| compound | symmetry | system | functional | remark | result | experiment |
|---|---|---|---|---|---|---|
| BaYTl2 | P4/mmm, no. 123 | - | r²SCAN | - | volume 32.2 Å³/atom | - |
| Y2GeO5 | Cmc2_1, no. 36 | +2% equibiaxial strain in (001), other strain components zero | PBEsol | - | minimum optical phonon frequency ω_min at the Γ point (imaginary modes negative) 84.66 1/cm; one-third of the trace of the high-frequency dielectric tensor 4.036; static refractive index n(0) averaged over directions 2.009 | unstrained Y2GeO5 (phase not stated): refractive index 1.848 |
| GaB4N4P | R3m, no. 160 | - | PET-MAD-S 1.6 (machine-learned potential) | - | bulk modulus K 252 GPa | - |
| KInBr3 | R-3 | on the lattice of KInCl3 | LDA | - | theoretical minimum direct band gap 1.229 eV | - |
| LaY3V4O16 | C222, no. 21 | evaluated at temperature T = 300 K | r²SCAN | - | phonon frequency below which 50% of the heat is carried for a grain size of 100 nm 76 1/cm; phonon frequency below which 90% of the heat is carried for a grain size of 100 nm 200 1/cm | - |
| Cs2K2HgBi2 | R-3m, no. 166 | - | r2SCAN+rVV10 | - | volume 49.8 Å³/atom | - |
| Ba2GeBr6 | P2_1/c, no. 14 | - | r²SCAN | - | non-SOC r2SCAN band gap 3.29 eV | - |
| YMn3Pd12 | P4/mmm, no. 123 | - | r²SCAN | - | volume scaling exponent of the magnetic moment 0.21; modulus of hydrostatic compression 153 GPa | - |
| NiBTe3 | P-1, no. 2 | - | r2SCAN+rVV10 | - | heat of formation -0.09 eV per atom | - |
| MgRh4ZnAl2 | P4/mmm, no. 123 | - | r²SCAN | - | EFG Vzz (Mg) -0.06 ×10²¹ V/m²; electric field gradient asymmetry η at the magnesium nucleus 0.00; Mg NQCC (absolute value) 0.286 MHz; highest ν_NQR(Mg) 0.086 MHz; EFG Vzz (Rh) -0.68 ×10²¹ V/m²; electric field gradient asymmetry η at the rhodium nucleus 0.53 | - |
| ScAlN2 | R3m, no. 160 | biaxially strained by -3% in the (11-20) plane | HSE06 | - | theoretical minimum direct band gap 4.290 eV | - |
| Ba2SiS4 | P2_1/m, no. 11 | Si-site Ga (Ga_Si), 1/4 substitution | r2SCAN+D4 | doubtful | cell spin magnetic moment 1 μB | - |
| LaYGeSe | R3m, no. 160 | - | r2SCAN+rVV10 | - | La 5d PDOS at EF (states/eV/La atom) 0.14; La 4f PDOS at EF (states/eV/La atom) 0.032; Y 4d PDOS at EF (states/eV/Y atom) 0.14; Ge 4s PDOS at EF (states/eV/Ge atom) 0.00; Ge 4p PDOS at EF (states/eV/Ge atom) 0.21; Se 4p PDOS at EF (states/eV/Se atom) 0.042 | - |
| Be(0001) on a Si3N4(10−10) (β-silicon nitride type) substrate | - | - | r2SCAN+rVV10 | - | separation between the metal and substrate slabs 2.03 angstrom | - |
| Ti3NbAl2C2 | P3m1 | - | r²SCAN | - | shear elastic modulus 125 GPa; elastic modulus 297 GPa | - |
| Tl3Ac2PuSe6 | C2/m, no. 12 | - | r2SCAN+rVV10 | - | site-projected magnetic moment of Pu 4.84 μB | - |
| LaAg2In2 | I4/mmm, no. 139 | - | r²SCAN | - | imaginary part of the interband dielectric function at 3 eV 8.8; imaginary part of the interband dielectric function at 5 eV 7.5 | - |
| Sr2VN3 | C2/c, no. 15 | N-site S (S_N), at (0.22, 0.34, 0.37), Wyckoff 8f | HSE06 | further charges may be stable | transition level ε(+/0) measured from the VBM 1.89 eV; transition level ε(+/0) measured down from the CBM 0.64 eV | - |
| C2H8NNaO6P2 | P-1, no. 2 | electron carriers | r2SCAN + spin-orbit coupling | - | S at carrier concentration 1e+18 cm⁻³ and T = 300 K -465 uV/K; S at carrier concentration 1e+19 cm⁻³ and T = 300 K -270 uV/K; S at carrier concentration 1e+20 cm⁻³ and T = 300 K -102 uV/K | - |
| Bi2NiGaO6 | R3, no. 146 | evaluated at temperature T = 300 K | r2SCAN+U | - | κ_lat (a axis) 4.5 W/m-K; κL along b 4.5 W/m-K; lattice thermal conductivity along the c axis 4.3 W/m-K | - |
| Ti2Nb4Ga3C3 | C2/c | - | r²SCAN | - | volume 14.1 Å³/atom | - |
| InAl3PSb3 | R3m, no. 160 | - | r²SCAN | - | minimum optical phonon frequency ω_min at the Γ point (imaginary modes negative) 42.37 1/cm | - |
| FeGeO3 | P-1, no. 2 | temperature: 300 | r2SCAN+U | without scattering by spins | maximum directional κL at room temperature from the r2SCAN+U phonon Boltzmann transport equation 15.84 W/m-K; r2SCAN+U BTE mean phonon thermal conductivity at room temperature neglecting phonon-isotope scattering 10.82 W/m-K; BTE-calculated LTC along the a axis at room temperature using r2SCAN+U 15.56 W/m-K; lattice thermal conductivity along the b axis at room temperature (BTE, r2SCAN+U) 10.66 W/m-K; r²SCAN+U Boltzmann transport lattice thermal conductivity κ_lat along [001] at room temperature 6.26 W/m-K | - |
| NiRhSe4 | P2/m, no. 10 | - | r2SCAN+rVV10 | - | Drude plasma frequency 3.62 eV; RMS Fermi velocity 5.44 ×10⁵ m/s; resistivity–mean free path product (ρλ) 22.0 ×10⁻¹⁶ Ω m²; min. plasma freq. 2.72 eV; largest principal plasma frequency 4.08 eV; ρ × λ (best axis) 18.3 ×10⁻¹⁶ Ω m² | - |
| P-4m2 AlInP2(100) [zincblende (110)] on Fd-3m Si(110), fit 3 | - | - | HSE06 | not checked against measurements | valence band offset of the film with respect to the substrate -0.54 eV; conduction band offset of the film with respect to the substrate 0.52 eV | - |
| MgCdGe2P4 | I-4 | (102) surface | r²SCAN | - | surface energy σ 0.80 J m⁻² | - |
| Sc5ZrN6 | C2/m | - | r²SCAN | - | real permittivity ε′ at 633 nm 4.0; imaginary permittivity ε″ at 633 nm 0.27 | - |
| 3R-WSe2 | R3m, no. 160 | - | r2SCAN+rVV10 | - | theoretical density 9.13 g cm⁻³; energy relative to competing phases -612 meV/atom; E_coh per atom 5.21 eV per atom | WSe2 (2H, P63/mmc): density 9.35 g/cm³; WSe2 (P63/mmc): cohesive energy 5.13 eV per atom (heats of formation) |
| Ca2(SO4)2·H2O | C2 | - | HSE06 | - | theoretical electronic band gap 7.87 eV | - |
| Sr2Rh2O7 | Fd-3m, no. 227 | - | r²SCAN | - | heat of formation -1.61 eV per atom | - |
| Ag2BeSiSe4 | I-4, no. 82 | Be-site Al (Al_Be), growth conditions most conducive to defect formation | r2SCAN with HSE06 band edges | - | energy of defect formation with the Fermi level at the gap centre 0.57 eV | - |
| P4/ncc Sr3SiO5(101) on P42/mnm SnO2(110) | - | - | r2SCAN+rVV10 | - | ideal work of separation 1.69 J m⁻²; smallest cross-interface atomic separation 1.96 angstrom; interface dipole potential -1.85 eV | - |